Calculated properties

Ba4YSbO8 (space group Cmmm)
functional: r2SCAN meta-GGA
ΔHf: -2.9 eV per atom

La2SiO5 (space group C2/c, no. 15)
functional: r2SCAN meta-GGA
maximum phonon frequency: 1018 cm⁻¹
maximum longitudinal phonon frequency at the Gamma point: 1018 cm⁻¹
phonon band centre: 371 cm⁻¹
Debye temperature from the mean phonon frequency: 711 K
maximum phonon gap: 283 cm⁻¹
zero-point vibrational energy (ZPVE): 69.0 meV per atom

NbNF2 (space group Pbca)
functional: r2SCAN+rVV10
ΔHf: -2.5 eV per atom

C50H56F4N4O2 (space group P-1, no. 2)
functional: DFT-LDA
directionally averaged hole effective mass (harmonic mean): 2.447 m_0